Computed values

Formula	Symmetry	System	Functional	Atomic volume [Å^3/atom]
Hf3TiPd2	P4mm	(001) plane strained biaxially by -0.8%	DFT-PBEsol	18.0
Ag6Co	R-3	-	DFT (r2SCAN)	16.6
Li4TeS	P4/mmm	-	DFT (r2SCAN)	19.0
Cd2SeTe	I-42d	at 2 GPa	bond-order (force field)	29.3
ZnInSn	P-1	-	DFT (r2SCAN)	23.1
HfMnFe4	F-43m	-	DFT (r2SCAN)	13.4
ScSnSbTe4	R3m	+2% uniaxial strain along [0001]	r2SCAN+rVV10	31.8
Al6PAs5	C222	(001) plane strained biaxially by +0.75%	GFN1-xTB (tight binding)	21.7
Hf2Sn	Cmmm	(100) plane strained biaxially by +1%	DFT (LDA)	20.5
MgPd2Zn3	P6/mmm	-	PET-OMAD-S (machine-learned potential)	15.7
K4Na2PBi	P-6m2	-	hybrid DFT (HSE06)	35.1
CsBaAsSe4	P2_1/m	-	r2SCAN+rVV10	33.6